Crystal & Symmetry & System & Theory & Result \\
\hline
Ba1 La2 Sb2 & P4/mbm, No. 127 & Mössbauer signal from 121Sb nuclei & r2SCAN+rVV10 & isomer shift (IS) at the Sb site relative to InSb 1.17 mm/s; Sb quadrupole coupling constant 1.95 mm/s; Sb-site Vzz -4.45 ×10²¹ V/m² \\
Cu1 Sc1 Te2 & C2/m, No. 12 & conduction electrons & HSE06 + SOC & maximum PF/τ at room temperature with a Seebeck coefficient of at least 100 μV/K in magnitude 14 ×10¹⁰ W/(m K² s) \\
C8H14CoO12 & P-1 & - & hybrid DFT (HSE06) & largest unsigned sphere-projected magnetic moment among cobalt sites 2.64 μB \\
Ba2 C3 Cs2 O9 & I2₁3, No. 199 & - & r2SCAN shifted to the HSE06 gap & long-wavelength limit of the optical refractive index n∞ 1.64; optical permittivity ε_opt 2.69; refractive index n (λ = 589 nm) 1.65; Abbe's number 60; direct-transition absorption onset at α = 1 × 10⁴ cm⁻¹ 6.53 eV; calculated onset–gap separation (E_onset − E_gap) 0.28 eV \\
Sc1 Y2 Zn3 & P3̄m1, No. 164 & - & DFT (r2SCAN) & lightness (L*) 75; CIELAB a* -1; CIELAB b* 2; C*ab 2 \\
Fe1 O16 Sn3 Ti4 & C2/m, No. 12 & - & r2SCAN+U & E(lowest non-FM order) − E(FM) -5 meV per magnetic atom \\
O13 Ti8 & R3̄, No. 148 & - & r2SCAN+U shifted to the HSE06 gap & calculated onset–gap separation (E_onset − E_gap) 0.00 eV; direct-transition absorption onset at α = 10 × 10⁴ cm⁻¹ 1.98 eV; direct absorption coefficient at 589 nm 15 per μm; η_max of an ideal 0.5 μm thick solar cell (direct transitions only) 26.3 % \\
Fe1 O6 Pd2 & P3̄1m, No. 162 & - & r2SCAN+rVV10 & energy above hull (E_hull) 122 meV/atom; cohesive energy Ec 4.14 eV/atom; volumetric mass density 6.07 g cm⁻³ \\